Simulation summary

ZnAlN (P3) by r2SCAN => unit cell volume 871.9 Å³, number of formula units Z 24
orthorhombic Mg$_{3}$La$_{3}$CuAu$_{2}$Zn$_{3}$ (Imm2, #44) by PET-OMat-S (machine-learned potential) => unit cell volume (24 atoms) 534.1 Å³
Co4Pd3Pt2Ni4 (Cm) by EAM (force field) => unit cell volume 325.8 Å³, number of atoms in the cell 26
orthorhombic LiAgB$_{2}$S$_{4}$ (F222, #22) by r2SCAN => unit cell volume (Z = 4) 732.2 Å³, volume per atom 22.88 Å³
hexagonal CsRe$_{3}$Te$_{3}$ (P6$_{3}$/m, #176) by r2SCAN+rVV10 => unit cell volume 395.4 Å³, number of atoms in the cell 14
rhombohedral ZnSiO$_{3}$ (R3c, #161) by r2SCAN => unit cell volume (hexagonal axes, 30 atoms) 251.1 Å³, volume per atom 8.370 Å³
Al4P2AsSb (Pm) by PET-OMAD-S (machine-learned potential) => unit cell volume 184.2 Å³, number of atoms in the cell 8, volume per atom 23.03 Å³
rhombohedral Mg$_{2}$HgZn$_{2}$O$_{5}$ (R3m, #160) by MACE-MPA-0 (machine-learned potential) => unit cell volume (hexagonal axes) 399.7 Å³, number of atoms in the cell 30
hexagonal TaNb$_{3}$Zn$_{12}$ (P-6m2, #187) by SevenNet-l3i5 (machine-learned potential) => unit cell volume 254.9 Å³, number of formula units Z 1, volume per atom 15.93 Å³
Ca2Al3 (Immm) by BLYP => unit cell volume 254.8 Å³, number of atoms in the cell 10, volume per atom 25.48 Å³
AlGa2P3 (I-4m2) by SevenNet-l3i5 (machine-learned potential) => unit cell volume (12 atoms) 249.6 Å³
orthorhombic NbNi$_{3}$ (Pmmn, #59) by HSE06 => unit cell volume (8 atoms) 95.51 Å³
trigonal Rh$_{3}$TeBr$_{7}$ (P3m1, #156) by r2SCAN+rVV10 => unit cell volume 283.8 Å³, number of atoms in the cell 11
trigonal CrTiNbN$_{3}$ (P-3m1, #164) by PBEsol => unit cell volume (12 atoms) 113.0 Å³
orthorhombic Au$_{3}$TaSe$_{2}$Te$_{2}$ (Cmm2, #35) by r2SCAN => unit cell volume (16 atoms) 471.6 Å³
rhombohedral CoIr$_{7}$Ge$_{8}$ (R3, #146) by PBEsol => unit cell volume (hexagonal axes, 48 atoms) 679.0 Å³